CLa3N (C2/m) by HSE06 hybrid DFT → density 6.22 g/cm³, energy above competing phases 69 meV/atom
K3NaO (P63/mmc) by r2SCAN+rVV10 → density 1.20 g/cm³, cohesive energy 2.03 eV/atom
Ag2Cl4Mo (P4/mcc) by r2SCAN+U+rVV10 → density 4.45 g/cm³, energy above competing phases 176 meV/atom
Rb3ZrBBr10 (R3m) by r2SCAN meta-GGA → density 2.81 g/cm³, cohesive energy 3.35 eV/atom
Hg4InTl2 (R-3m) by r2SCAN meta-GGA → density 11.25 g/cm³, cohesive energy 1.16 eV/atom, states at Fermi level 0.414 per eV per atom
CuSc2 (I4/mcm) by r2SCAN meta-GGA → density 4.23 g/cm³, energy above competing phases 86 meV/atom, cohesive energy 4.10 eV/atom, states at Fermi level 0.81 per eV per atom
BaIrIn4 (Pmma) by r2SCAN meta-GGA → density 8.51 g/cm³, energy above competing phases 2 meV/atom, cohesive energy 3.61 eV/atom, states at Fermi level 0.29 per eV per atom
Hg3SiF6 (R-3) by optB86b-vdW → density 7.48 g/cm³, energy above competing phases -27 meV/atom
Li2MnSe2 (R-3m) by r2SCAN+rVV10 → density 3.75 g/cm³, energy above competing phases 58 meV/atom, cohesive energy 3.59 eV/atom
full-Heusler LiPd2Si by r2SCAN meta-GGA → density 8.00 g/cm³, cohesive energy 4.29 eV/atom, states at Fermi level 0.38 per eV per atom
Cu2KNbS4 (Ama2) by r2SCAN+rVV10 → density 3.53 g/cm³, energy above competing phases -10 meV/atom, cohesive energy 4.51 eV/atom
HfMnSb2 (P-3m1) by r2SCAN meta-GGA → density 8.45 g/cm³, energy above competing phases -13 meV/atom, cohesive energy 4.11 eV/atom, states at Fermi level 0.38 per eV per atom
CoMn2S2Br2 (P-4m2) by r2SCAN+rVV10 → density 3.94 g/cm³, cohesive energy 3.93 eV/atom
TiTa2NbB4 (Pmm2) by r2SCAN meta-GGA → density 10.22 g/cm³, energy above competing phases -2 meV/atom, cohesive energy 7.37 eV/atom, states at Fermi level 0.23 per eV per atom
SrMnO2 (P21/c) by r2SCAN+U → density 4.66 g/cm³
BrO2Pa (Cmcm) by r2SCAN+rVV10 → density 6.69 g/cm³, cohesive energy 6.76 eV/atom
LiMoO3 (P-1) by r2SCAN meta-GGA → density 4.76 g/cm³, cohesive energy 5.27 eV/atom, states at Fermi level 0.106 per eV per atom
BaNiAs (Cmce) by DFT (PBEsol) → density 6.37 g/cm³
ErNiSb2 (P4/nmm) by r2SCAN meta-GGA → density 8.97 g/cm³, energy above competing phases 74 meV/atom, states at Fermi level 0.56 per eV per atom
As2Te2Se (R-3m) by vdW-DF-cx → density 6.23 g/cm³
Rh3Sn (P63/mmc) by DFT (PBE) → density 11.44 g/cm³, energy above competing phases 11 meV/atom, cohesive energy 5.33 eV/atom, states at Fermi level 0.85 per eV per atom
H2K2Pt (I4/mmm) by r2SCAN meta-GGA → density 4.48 g/cm³, energy above competing phases 11 meV/atom, cohesive energy 2.80 eV/atom
BaMg5Sb4 (I-4), nonmagnetic calculation by r2SCAN+rVV10 → density 4.14 g/cm³, cohesive energy 2.91 eV/atom
tusionite (B2MnO6Sn) by r2SCAN meta-GGA → density 4.80 g/cm³, energy above competing phases -23 meV/atom, cohesive energy 5.87 eV/atom; vs experimental value: density 4.78 g/cm³ (tusionite, dolomite type, calculated from cell, X-ray)